Calculated properties

[PET-OMat-S (machine-learned potential)] Pt2GeSi in Pmn21: volume of the conventional unit cell (8 atoms) = 128.5 Å³
[SevenNet-0 (machine-learned potential)] tetragonal lead(II) chloride in P42/mnm: cell volume V (Z = 2) = 208.0 Å³
[DFT-r2SCAN] triclinic FePtF6 in P-1: unit-cell volume = 102.6 Å³, number of formula units Z = 1
[DFT-PBE] orthorhombic ZrTaSiGe in Pmm2: unit cell volume (Z = 2) = 141.8 Å³